Simulation summary

crystal, symmetry, theory, "unit cell volume (hexagonal axes, Z = 3) [Å³]"
CaScTe2, "R-3m, No. 166", DFT-r2SCAN, 341.6